When Zn4Hg3Se3Te4 (R3m) is calculated with SevenNet-0 (machine-learned potential), the cell volume (hexagonal axes, Z = 3) is 1251 Å³.

We ran revPBE on NbZrHfN3 (Fmm2, #42) and found that its conventional cell volume (Z = 4) is 282.0 Å³.

We ran GGA-PBE on MoVN2 (P-3m1, #164) and found that its conventional cell volume is 150.7 Å³, its number of atoms in the cell is 16 and its volume per atom is 9.421 Å³.

When Cu2SnGeO6 (Pmm2) is calculated with HSE06+D3(BJ) (remark: not the ground state), the unit-cell volume is 118.6 Å³ and the number of formula units Z is 1.

We ran r²SCAN on Mo2Ni3Ga8 (I-43d) and found that its conventional cell volume is 1620 Å³, its number of formula units Z is 8 and its volume per atom is 15.58 Å³.

We ran r²SCAN+U on Pd2NiF6 (P42/mnm, #136) and found that its unit cell volume is 234.9 Å³ and its number of atoms in the cell is 18.

We ran r²SCAN on Ru2Sc3Mg (P4/mmm, #123) and found that its unit cell volume is 113.3 Å³ and its number of atoms in the cell is 6.

We ran GGA-PBE on BaCo2Ru2B4 (P-4) and found that its conventional cell volume is 220.1 Å³ and its number of atoms in the cell is 18.

When cesium metavanadate (Pbcm, #57) is calculated with r²SCAN, the unit-cell volume (20 atoms) is 388.2 Å³.

We ran r²SCAN on V3Ta2N5 (P-6m2, #187) and found that its conventional cell volume (Z = 1) is 95.31 Å³ and its volume per atom is 9.531 Å³.

When cadmium metaphosphate (C2/c, #15) is calculated with r²SCAN, the cell volume V (Z = 8) is 981.4 Å³.

When Cr2CoPb (Fm-3m) is calculated with SevenNet-l3i5 (machine-learned potential), the cell volume V is 244.2 Å³ and the number of atoms in the cell is 16.